Simulation summary

According to an optimally tuned hybrid with spin-orbit coupling, tetragonal MoSc₂O₆ (#136) has a calculated E_gap of 3.31 eV. According to r2SCAN+U, orthorhombic TiCoFrOF₅ (#74) has an occupation n_2p per F atom of 5.7 and a fluorine 2p band centre (filled states only, valence band top at zero) of -4.12 eV. At the DFT (r2SCAN) level, Ni3Ir (C2/m) shows an E_f of 0.01 eV per atom. At the DFT (r2SCAN) level, Ag2Cu2AsO6 (C2/m) shows an E_f of -0.75 eV per atom.